When Ta₂NbPt (P4/mmm) is calculated with DFT-r2SCAN, the conventional cell volume (Z = 1) is 68.34 Å³ and the volume per atom is 17.08 Å³.
We ran BLYP on K₂AcSbTe₄ (P2/m) and found that its conventional cell volume (8 atoms) is 338.8 Å³.
When In3Au2Co2Sb3 (P3m1) is calculated with PET-OMat-S (machine-learned potential), the conventional cell volume (10 atoms) is 216.5 Å³.
We ran DFT-HSE06 on SiGa (Amm2) and found that its conventional cell volume is 269.2 Å³ and its number of formula units Z is 8.
When ZnGa₂VO₆ (C2/c) is calculated with r²SCAN+U, the conventional cell volume (Z = 4) is 456.4 Å³ and the volume per atom is 11.41 Å³.
When Mg₆Zn₂BN (P4/mmm) is calculated with DFT-r2SCAN, the conventional cell volume is 170.0 Å³ and the number of atoms in the cell is 10.
We ran MACE-MPA-0 (machine-learned potential) on uranium arsenide (P6₃/mmc) and found that its conventional cell volume (Z = 2) is 121.5 Å³.
We ran PBE+D3(BJ) on titanium diselenide (C2/m) and found that its conventional cell volume is 123.0 Å³ and its number of formula units Z is 2.
When VSn (P2₁3) is calculated with DFT-PBEsol, the conventional cell volume is 138.6 Å³ and the number of atoms in the cell is 8.
We ran r²SCAN+rVV10 on CaAgP (P6̄2m) and found that its conventional cell volume (9 atoms) is 176.7 Å³.
We ran DFT (LDA) on β-silicon carbide and found that its conventional cell volume is 82.16 Å³ and its number of formula units Z is 4.
When manganese monogermanide (P6₃/mmc) is calculated with DFT-r2SCAN, the conventional cell volume is 65.16 Å³ and the number of atoms in the cell is 4.
When CuZnF3 (R-3c) is calculated with DFT-r2SCAN, the conventional cell volume (hexagonal axes, 30 atoms) is 343.5 Å³ and the volume per atom is 11.45 Å³.
We ran r²SCAN+rVV10 on Ag2MgAlTe4 (I-4) and found that its conventional cell volume (16 atoms) is 499.0 Å³.
When PtNiSi₂ (Pmn2₁) is calculated with PET-OMAD-S (machine-learned potential), the conventional cell volume (8 atoms) is 107.5 Å³ and the volume per atom is 13.44 Å³.
We ran DFT-r2SCAN on Sr₂La₂Sb₃ (I4̄) and found that its conventional cell volume (28 atoms) is 959.6 Å³.
When TiGe₂O₆ (C222) is calculated with PBE+U, the conventional cell volume (18 atoms) is 327.5 Å³ and the volume per atom is 18.20 Å³.
We ran DFT-r2SCAN on Cu3Au-type NbIr₃ and found that its conventional cell volume is 59.51 Å³ and its number of formula units Z is 1.
When ThRuSi (P4/nmm) is calculated with DFT-r2SCAN, the conventional cell volume (Z = 2) is 123.4 Å³ and the volume per atom is 20.57 Å³.
When CuBeAuSnTe₄ (I4̄) is calculated with HSE06+D3, the conventional cell volume (Z = 2) is 428.3 Å³.
We ran DFT-PBEsol on NiAs-type nickel(II) telluride (P6₃/mmc) and found that its conventional cell volume (4 atoms) is 70.72 Å³.
When LaRhCN (P4/nmm) is calculated with DFT-r2SCAN, the conventional cell volume (Z = 2) is 108.9 Å³.
We ran DFT-r2SCAN on ZrTa₂N (I4/mmm) and found that its conventional cell volume (8 atoms) is 125.4 Å³ and its volume per atom is 15.67 Å³.
We ran DFT-r2SCAN on TiRu₃O₈ (Immm) and found that its conventional cell volume is 253.4 Å³ and its number of formula units Z is 2.
When KDP (I4̄2d) is calculated with DFT-r2SCAN, the conventional cell volume (Z = 4) is 379.5 Å³.
We ran PET-MAD-S 1.6+D3(BJ) (machine-learned potential) on orthorhombic ZnSnN2 (Pna21) and found that its conventional cell volume (16 atoms) is 213.2 Å³.
We ran r²SCAN+rVV10 on Rb₄K₆Tl₅Cl₁₅ (P4/mmm) and found that its conventional cell volume is 820.2 Å³, its number of formula units Z is 1 and its volume per atom is 27.34 Å³.
We ran PET-MAD-S 1.6 (machine-learned potential) on MgZn₃Se₃Te (R3m) and found that its conventional cell volume (hexagonal axes) is 601.9 Å³, its number of formula units Z is 3 and its volume per atom is 25.08 Å³.
When SrEu₂Ti₂O₇ (I4/mmm) is calculated with DFT-r2SCAN, the conventional cell volume is 305.3 Å³ and the number of atoms in the cell is 24.
We ran DFT (LDA) on B₄PAsSb₂ (Pmm2) and found that its conventional cell volume (Z = 1) is 118.0 Å³.
When ScGaN₂ (P2/m) is calculated with DFT-r2SCAN, the conventional cell volume is 125.2 Å³ and the number of formula units Z is 3.
When SrCuP (P6₃/mmc) is calculated with DFT-PBEsol, the conventional cell volume (6 atoms) is 120.9 Å³.